First-principles data

Calculations on monoclinic CrRbH₂F₆ in C2/c with r2SCAN+U+rVV10 shifted to the HSE06 gap yield a principal refractive index at 589 nm (5° from a) of 1.41, a n (λ = 589 nm, E nearly ⊥ ab) of 1.46 and a real part of the refractive index for E ∥ b at 589 nm of 1.46.
With r2SCAN shifted to the HSE06 gap, we obtain for orthorhombic Ra₂PoF₈ in Imm2 a refractive index along the a axis at 589 nm of 1.71, a real part of the refractive index for E ∥ b at 589 nm of 1.73 and a refractive index along the c axis at 589 nm of 1.67.
Calculations on monoclinic Cm₂BrCl₅ in Pm with r2SCAN+rVV10 shifted to the HSE06 gap yield a refractive index along the a axis at 589 nm of 1.97, a refractive index along c* at a wavelength of 589 nm of 1.99 and a real part of the refractive index for E ∥ b at 589 nm of 2.03.
With r2SCAN+rVV10 shifted to the HSE06 gap, we obtain for monoclinic C₁₀H₁₅NO₂S in P2₁ a principal refractive index at 589 nm (9° from a) of 1.65, a real part of the refractive index for E ∥ b at 589 nm of 1.81 and a n (λ = 589 nm, E nearly ⊥ ab) of 1.84.
Calculations on hexagonal Tl₃PO₄ in P6₃ with r2SCAN shifted to the HSE06 gap yield an index of refraction at 589 nm for light polarized perpendicular to the c-axis of 2.15 and a refractive index along the c axis at 589 nm of 2.21.
With r2SCAN shifted to the HSE06 gap, we obtain for hexagonal Cr₂Cs₃H₉ in P6₃/mmc an index of refraction at 589 nm for light polarized perpendicular to the c-axis of 1.69 and a refractive index along the c axis at 589 nm of 1.80.
Calculations on triclinic FeH₁₀P₄O₁₆ in P-1 with r2SCAN+U+rVV10 shifted to the HSE06 gap yield a n(589 nm) at 35° from c of 1.55, an index of refraction at 589 nm along a principal axis tilted 23° from b of 1.60 and a principal refractive index at 589 nm (31° from a) of 1.62.
With r2SCAN shifted to the HSE06 gap, we obtain for monoclinic Ba₃Se₂O₆Br₂ in C2/c a n(589 nm) at 18° from c of 1.76, a real part of the refractive index for E ∥ b at 589 nm of 1.85 and a principal refractive index at 589 nm (20° from a) of 1.86.
When Ag3PO4 (cubic H2_1, P-43n) is measured, the refractive index is 1.975 (at 589 nm). When Ag3PO4 (cubic, H2_1 type) is measured, the refractive index is 1.975 (at 589 nm). Calculations on rhombohedral Ag₃PO₄ in R3c with r2SCAN shifted to the HSE06 gap yield an index of refraction at 589 nm for light polarized perpendicular to the c-axis of 2.04 and a refractive index along the c axis at 589 nm of 2.05.
Calculations on orthorhombic LaOSe in Cmce with r2SCAN shifted to the HSE06 gap yield a refractive index along the a axis at 589 nm of 2.32, a real part of the refractive index for E ∥ b at 589 nm of 2.98 and a refractive index along the c axis at 589 nm of 2.98.
Calculations on monoclinic W₃Ba₂O₁₀ in C2/m with r2SCAN+U shifted to the HSE06 gap yield a principal refractive index at 589 nm (21° from a) of 2.26, a n(589 nm) at 27° from c of 2.45 and an index of refraction at 589 nm along a principal axis tilted 23° from b of 2.51.
Calculations on Ca2UF8 in I4/mmm with r2SCAN+U shifted to the HSE06 gap yield an index of refraction at 589 nm for light polarized perpendicular to the c-axis of 1.50 and a refractive index along the c axis at 589 nm of 1.52.